First-principles data

| Compound | Space group | Functional | Magnetic moment per formula unit [μB] |
|---|---|---|---|
| KLi6BiO6 | R-3m | PBE | 0.00 |
| Pt2GaGeSe8 | C2/m | r2SCAN+D4 | 0.00 |